Calculated properties

At the r²SCAN level, monoclinic RhMg11La in C2/m, #12 shows a cell volume (26 atoms) of 586.3 Å³ and a volume per atom of 22.55 Å³.

According to r²SCAN, Y2Cu3Zn in Cm has a cell volume of 216.6 Å³, a number of atoms in the cell of 12 and a volume per atom of 18.05 Å³.

At the PBEsol level, tetragonal Ru2YGe2 in I4/mmm, #139 shows a cell volume of 173.2 Å³, a number of atoms in the cell of 10 and a volume per atom of 17.32 Å³.

According to PBE, tetragonal Fe2Zr9Sb4 in P4/mbm, #127 has a cell volume (30 atoms) of 641.1 Å³.

According to MS2, tetragonal NiPtCo3Fe5 in P4mm, #99 has a cell volume (Z = 1) of 116.6 Å³.

According to rVV10, monoclinic Se2F in C2/m, #12 has a cell volume of 235.2 Å³ and a number of formula units Z of 4.

According to HSE06, Co9Al2Ga in Immm (remark: doubtful: the cell isn't fully relaxed) has a cell volume of 285.0 Å³ and a number of formula units Z of 2.

At the MACE-MPA-0 (machine-learned potential) level, monoclinic KSeAsS in Cc, #9 shows a cell volume of 540.3 Å³ and a number of atoms in the cell of 16.

At the PBEsol level, cubic FeCdBaH6 in F-43m, #216 shows a cell volume of 381.9 Å³ and a number of formula units Z of 4.

According to PBEsol, cubic GaCsCl3 in Fm-3m, #225 has a cell volume of 1107 Å³ and a number of atoms in the cell of 40.

According to r²SCAN, monoclinic Sn3In2RuNb in Cm, #8 has a cell volume of 3115 Å³ and a number of formula units Z of 20.

At the r²SCAN level, O3-ScNaO2 in R-3m, #166 shows a cell volume (hexagonal axes) of 139.7 Å³, a number of atoms in the cell of 12 and a volume per atom of 11.64 Å³.

According to r²SCAN, triclinic Ru9Ba5O28 in P1, #1 has a cell volume (Z = 1) of 651.4 Å³.

At the r²SCAN level, orthorhombic AlTi4SiN2 in Pmmn, #59 shows a cell volume of 201.4 Å³ and a number of formula units Z of 2.

At the BLYP level, rock salt yttrium monosulfide in Fm-3m, #225 shows a cell volume of 177.4 Å³ and a number of formula units Z of 4.

According to rigid-ion Morse (force field), tetragonal BZO (BaZrO3) in I4/mcm, #140 (remark: doubtful) has a cell volume (Z = 4) of 295.6 Å³.